First-principles data

Crystal; Symmetry; System; Theory; Remark; Result
cadmium polonide (CdPo); No. 216; -; r2SCAN meta-GGA; without scattering by electrons; "κph,a (300 K, r2SCAN BTE) 3.71 W/m·K; κL along b at 300 K (r2SCAN, phonon BTE) 3.71 W/m·K; c-axis phonon thermal conductivity κph at T = 300 K (Boltzmann transport equation, r²SCAN meta-GGA) 3.71 W/m·K; lattice contribution to the thermal conductivity at 300 K (directional average, single isotope per element, r2SCAN + BTE) 3.72 W/m·K; LTC in the direction of easiest heat flow at 300 K from the phonon Boltzmann equation at the r2SCAN level 3.71 W/m·K"
Sr₃MnSi₂O₈; No. 164; -; HSE06 hybrid DFT; -; computed smallest direct band-gap energy Eg,dir 4.97 eV
La₄ZnGa₃; No. 139; -; r2SCAN meta-GGA; -; "CIELAB lightness L* 83; color coordinate a* -4; b* value 0.00; chroma in the CIE L*a*b* colour space 4"
Mg₂CdIn₆Ge₃P₁₂; No. 121; -; r2SCAN meta-GGA; -; K0 70 GPa
tin hexaselenohypodiphosphate (Sn₂P₂Se₆); No. 14; -; r2SCAN+rVV10; -; "avg. Bader charge (Sn) 1.00 e; avg. Bader charge (P) 0.41 e; avg. Bader charge (Se) -0.47 e"
Ca2BiAs2; P4/mbm; -; r2SCAN+rVV10; -; "average Bader volume of Ca 14.2 Å3; average Bader volume of Bi 32.8 Å3; average Bader volume of As 32.7 Å3"
Ta₂NiPdAl₂; No. 12; -; r2SCAN+rVV10; -; density of states within about 0.2 eV of the Fermi energy 0.711 states/eV per atom
monoclinic hafnium(IV) oxide; -; O monovacancy neighboring a substitutional N impurity at the O site; HSE06 hybrid DFT; "the host may rearrange around N_O–v_O(+5); the host may rearrange around N_O(+3)"; binding energy (N_O³⁺ + V_O²⁺ → (N_O–V_O)⁵⁺, energy released on pairing) -0.60 eV
NbFeRhPt; No. 47; -; r2SCAN meta-GGA; -; "magnetisation μ0M 0.38 T; spin polarization at the Fermi level -68 %"
CuTaSe₃; No. 62; -; r2SCAN meta-GGA; -; E_form -0.72 eV/atom
SrCaAgTe₃; No. 63; -; r2SCAN+rVV10; -; "unscreened Drude ħω_p 2.09 eV; smallest principal value of unscreened ħω_p 1.74 eV; lowest-energy plasmon 1.60 eV; spectral width of the transmission window above the plasmon 0.00 eV; solar-weighted absorptance of an optically thick sample 73 %; T_lum (film thickness 10 nm) 92 %"
FePaTcO6; P-31c; -; r2SCAN+U; -; "energy above the convex hull 151 meV/atom; density 7.40 g/cm³; DFT+SOC formation energy -2.460 eV/atom"
Sc₂GaGe; No. 11; -; r2SCAN meta-GGA; -; "modulus of rigidity (G) 64.1 GPa; elastic modulus (E) 156 GPa; ν 0.22; density 4.96 g/cm³; incompressibility K 91.2 GPa; AU 0.41"
BaAg₂Al; No. 194; -; r2SCAN meta-GGA; -; "plasma energy 4.98 eV; vF,rms 7.09 ×10⁵ m/s; ρλ 16.2 ×10⁻¹⁶ Ω m²; minimum plasma frequency 1.96 eV; highest plasma frequency ωp in any direction 5.93 eV; figure of merit ρλ along the optimal transport axis 11.8 ×10⁻¹⁶ Ω m²"
Pd3Co2CuIn6; R-3; -; DFT-LDA; doubtful: it includes the strain energy of another functional's geometry; E_form -0.11 eV/atom
americium(III) oxybromide (AmOBr); -; 2D sheet; PBEsol+U; -; maximum atom-resolved spin moment 6.115 Bohr magnetons
Mg₂Cd₂BeTe₅; No. 160; -; PET-OMAD-S (machine-learned potential); -; average volume per atom 31.4 Å^3/atom
LaPt2GaSi; P4/nmm; -; r2SCAN meta-GGA; -; "plasma energy 4.67 eV; vF,rms 5.54 ×10⁵ m/s; ρλ 13.0 ×10⁻¹⁶ Ω m²; minimum plasma frequency 2.75 eV; highest plasma frequency ωp in any direction 5.38 eV; figure of merit ρλ along the optimal transport axis 9.84 ×10⁻¹⁶ Ω m²"
Ag₂CdSiTe₂Se₂; No. 42; at 300 kelvin; r2SCAN+rVV10; -; "lattice thermal conductivity along the a axis within a single 100 nm grain 0.48 W/m·K; lattice thermal conductivity along the b axis within a single 100 nm grain 0.48 W/m·K; phonon thermal conductivity in the c direction inside one 100 nm grain 0.30 W/m·K"
Y₆Ag₁₆Al₇; No. 225; -; r2SCAN meta-GGA; -; "real part of the dielectric function at 633 nm -9.6; imaginary permittivity ε″ at 633 nm 12"
Be₂Hf (112̄0); No. 191; 11.3 Å thin film; optB86b-vdW; -; density of states within about 0.2 eV of the Fermi energy 0.905 states/eV per atom
stannic sulfide (SnS₂); -; 2D sheet; DFT-LDA; -; electron affinity χ 5.41 eV
Yb2RuH6; Fm-3m; -; r2SCAN meta-GGA; may be too low, without LO-TO splitting; high-frequency edge of the phonon DOS 1777 cm-1
Na6MnBr8; Fm-3m; -; HSE06 hybrid DFT; -; computed band gap Eg 4.82 eV